Simulation summary

Formula  Space group  Theory  Result
rock-salt ThC  Fm-3m  optB88-vdW  cell volume V (Z = 4) 153.7 Å³; volume per atom 19.21 Å³
HgBe3S2Se2  #25  LAK  cell volume V 150.9 Å³; number of atoms in the cell 8
WMo3Te8  #44  optB88-vdW  cell volume V (24 atoms) 654.2 Å³; volume per atom 27.26 Å³
fcc chromium metal  -  PET-OMat-S (machine-learned potential)  cell volume V (4 atoms) 47.30 Å³; volume per atom 11.82 Å³
HgSnAs2  I-42d  r2SCAN meta-GGA  cell volume V (Z = 4) 457.4 Å³
HgCdSBr  #65  rVV10  cell volume V 904.6 Å³; number of formula units Z 8
LiNbB2O6  #4  r2SCAN meta-GGA  cell volume V (Z = 2) 250.4 Å³
NaCuPO4  #19  r2SCAN+U  cell volume V 333.2 Å³; number of atoms in the cell 28
TaCu2  I4/mmm  BEEF-vdW  cell volume V (Z = 2) 86.04 Å³
BeHg2Se3  #36  HISS  cell volume V 577.4 Å³; number of formula units Z 4; volume per atom 24.06 Å³
PbHgSTe  #156  GGA-PBE  cell volume V 143.6 Å³; number of atoms in the cell 4; volume per atom 35.89 Å³
Ba2Zn3F10  #12  r2SCAN+rVV10  cell volume V 802.8 Å³; number of atoms in the cell 60
ZnTe (zinc telluride)  #194  MACE-MPA-0 (machine-learned potential)  cell volume V 96.70 Å³; number of formula units Z 2; volume per atom 24.17 Å³
YIrGa2  #63  r2SCAN meta-GGA  cell volume V 292.2 Å³; number of formula units Z 4; volume per atom 18.26 Å³
CdZr3N  #47  HSE06 hybrid DFT  cell volume V 92.81 Å³; number of formula units Z 1
HfZrTi2Si8  Cm  SevenNet-0 (machine-learned potential)  cell volume V 375.1 Å³; number of formula units Z 2; volume per atom 15.63 Å³
TiIr2Zn  Fm-3m  r2SCAN meta-GGA  cell volume V (Z = 4) 224.8 Å³
AgAl5S8  #216  r2SCAN meta-GGA  cell volume V (Z = 4) 1037 Å³
CCl3F3Ge  #12  PET-MAD-S 1.6+D3(BJ) (machine-learned potential)  cell volume V 685.9 Å³; number of atoms in the cell 32; volume per atom 21.44 Å³
Cs2ZnCl3F2  #38  PET-OMAD-S (machine-learned potential)  cell volume V 423.3 Å³; number of formula units Z 2
TaOS  #65  GGA-PBE  cell volume V (12 atoms) 187.1 Å³; volume per atom 15.59 Å³
KNaSi2  #142  r2SCAN meta-GGA  cell volume V 1693 Å³; number of atoms in the cell 64
InGa2Al3PN5  Cm  SCAN  cell volume V 311.1 Å³; number of formula units Z 2
HfCo2P2  #139  WC  cell volume V (10 atoms) 124.2 Å³; volume per atom 12.43 Å³